According to r²SCAN+rVV10, Tl$_4$Sb$_2$Te$_5$ [#166] has a unit cell volume (hexagonal axes) of 1106 Å³, a number of formula units Z of 3 and a volume per atom of 33.51 Å³.
At the r²SCAN level, Zr$_2$As$_3$Se [#99] shows a unit-cell volume of 117.2 Å³ and a number of formula units Z of 1.
According to r²SCAN+rVV10, GaSc3SeTe5 [Pm] has a cell volume V of 288.8 Å³ and a number of atoms in the cell of 10.
At the HISS level, InGa$_2$BP$_4$ [#6] shows a cell volume V (8 atoms) of 151.1 Å³ and a volume per atom of 18.89 Å³.
At the r²SCAN+rVV10 level, NdPt$_3$BeB [#187] shows a unit-cell volume of 88.50 Å³ and a number of formula units Z of 1.
According to GFN1-xTB (tight binding), TiSSe [#164] (remark: doubtful: it relaxed to a cell whose proportions differ from the given one's by over 8%) has a conventional cell volume of 109.3 Å³, a number of formula units Z of 2 and a volume per atom of 18.22 Å³.
At the r²SCAN level, Lu$_2$Pd [#139] shows a conventional cell volume of 141.8 Å³ and a number of atoms in the cell of 6.
At the r²SCAN level, PaCrAl [#12] shows a unit-cell volume of 223.0 Å³ and a number of atoms in the cell of 12.
At the MACE-MPA-0 (machine-learned potential) level, Sr2ZrTaO6 [P4/mmm] shows a conventional cell volume (10 atoms) of 140.3 Å³.
According to MS-PBEl, sinoite (disilicon dinitride oxide) has a unit-cell volume of 241.7 Å³ and a number of atoms in the cell of 20.
At the r²SCAN level, Tl4AgNp3O12 [Im-3m] shows a unit cell volume (40 atoms) of 646.8 Å³ and a volume per atom of 16.17 Å³.
At the LDA level, Bi4Te4SeS [P2/m] shows a unit cell volume of 304.2 Å³ and a number of atoms in the cell of 10.